DFT results

Within r2SCAN, Sr2RhO4 in I4/mmm is found to have a volume of the unit cell (Z = 2) of 191.2 Å³. Ta4Pd3Au in Pm was studied in PBEsol, where its volume of the unit cell equals 131.9 Å³ and its number of atoms in the cell equals 8. Within SCAN+rVV10, Ag3CuS2 in R-3m is found to have a volume of the unit cell (hexagonal axes) of 423.0 Å³ and a number of atoms in the cell of 18. Nb in Im-3m was studied in PBEsol, where its volume of the unit cell (2 atoms) equals 34.95 Å³. MgZnSi2As4 in I-4 was studied in PBEsol, where its volume of the unit cell equals 357.1 Å³ and its number of formula units Z equals 2. Within PBEsol, TiAg3 in P4/nmm is found to have a volume of the unit cell of 133.0 Å³ and a number of atoms in the cell of 8. titanium trialuminide in Imm2 was studied in BLYP, where its volume of the unit cell (Z = 2) equals 136.3 Å³. NH4Mo2F13 in C2 was studied in r²SCAN+rVV10, where its volume of the unit cell (40 atoms) equals 442.0 Å³.